When YFe4Si2(130) (space group No. 58) is calculated with DFT (r2SCAN), the surface energy is 1.89 J m-2.

When the (110) surface of ScHfN2 (space group P4/mmm) (6.7 Å film) is calculated with DFT (r2SCAN), the surface energy is 1.60 J m-2.

We ran DFT (r2SCAN) on HoFe2Ge2(001) (space group No. 139) (terminated by a half layer of Ho over Ge) and found that its surface energy is 1.64 J m-2.

When Zr3AgN(011) (space group No. 63) is calculated with DFT (r2SCAN), the surface energy is 1.76 J m-2.